DFT results

## K2Mn3I8 (C2/m)
r²SCAN+U+rVV10 results
electrons per atom (filled shells, K 3p): 6.0
band centre from the valence band top (filled shells, K 3p): -13.13 eV
electrons per atom (filled shells, Mn 3d): 5.3
band centre from the valence band top (filled shells, Mn 3d): -3.80 eV
electrons per atom (filled shells, I 5p): 5.6
band centre from the valence band top (filled shells, I 5p): -1.63 eV

## 69.9HfO2·20.8MgO·5.5Nb2O5·3.8Al2O3 glass
r²SCAN+rVV10 results
remark: a learned potential made the glass; this method failed its lab check; its conductivities tend to be low
Allen-Feldman thermal conductivity (100 K): 0.404 W/(m K)
Allen-Feldman thermal conductivity (150 K): 0.574 W/(m K)
Allen-Feldman thermal conductivity (200 K): 0.705 W/(m K)
Allen-Feldman thermal conductivity (250 K): 0.801 W/(m K)
Allen-Feldman thermal conductivity (400 K): 0.956 W/(m K)
Allen-Feldman thermal conductivity (500 K): 1.00 W/(m K)

## tetragonal In5 P4 Sb1 (No. 82)
DFT (r2SCAN) results
lowest optical phonon at the zone centre (negative if imaginary): 64.07 cm⁻¹

## monoclinic Ag8 Ba3 In3 (No. 12)
DFT (r2SCAN) results
nearest neighbours (Ag–In): 2.76 Å
nearest neighbours (Ag–Ag): 2.83 Å
nearest neighbours (Ba–Ag): 3.24 Å

## cubic PtGe2 (platinum digermanide) (No. 225), (311) slab, film thickness 9.0 Å
DFT-PBEsol results
surface energy: 1.04 J/m2

## GdFeO3-type BiRhO3, neutral Rh monovacancy, Rh-rich conditions
DFT (r2SCAN) results
unrelaxed formation energy: 3.42 eV

## tetragonal C24H20BCs (caesium tetraphenylborate) (No. 121)
r²SCAN and r²SCAN+rVV10 results
largest Pockels coefficient: 0.67 pm/V
largest n3r: 2.95 pm/V
largest n3r over the permittivity along the field: 1.02 pm/V

## rhombohedral Al1 Hf2 N1 (No. 160), in the Hf2InN lattice
DFT-PBEsol results
density of states within about 0.2 eV of the Fermi level: 0.377 states/eV per atom
mean Fermi velocity: 4.764 10⁵ m/s

## 2H-stannic sulfide (No. 164), Sn monovacancy, at the allowed chemical potentials that minimize its formation energy
r²SCAN+rVV10 with HSE06 band edges results
formation energy with Fermi level in mid gap: 2.39 eV

## corundum (aluminum(III) oxide), Mg–H defect pair (Mg(Al)–H(i))
DFT (r2SCAN) results
metastable transition level above valence band (0/-1): 5.74 eV
metastable transition level above valence band (-1/-2): 4.62 eV

## tetragonal Al1 Pd1 Rh1 Ti1 (No. 119)
DFT (r2SCAN) results
shear modulus: 71.8 GPa
Young's modulus: 192 GPa
Poisson ratio: 0.34
density: 8.18 g/cm³
hydrostatic bulk modulus: 194 GPa
universal anisotropy index: 1.3

## orthorhombic GeH3Cl (monochlorogermane) (No. 36), pressurized to 4 GPa
rVV10 results
lowest optical phonon at the zone centre (negative if imaginary): 62.71 cm⁻¹

## trigonal Mo3 S1 Se7 W1 (No. 156)
SCAN results
calculated smallest direct gap: 0.915 eV

## rhombohedral S1 Ti3 (No. 167)
DFT-PBEsol results
calculated band gap: 0.00 eV
experimental value: S1 Ti3 (phase not stated): band gap = 0 eV (metallic, no gap)

## hexagonal B1 Fe6 Ga2 (No. 189)
DFT-PBEsol results
phonon-limited resistivity at 300 K: 21.0 μΩ cm

## cubic In1 Te8 V4 (No. 216)
hybrid DFT (HSE06) results
calculated least direct gap: 0.25 eV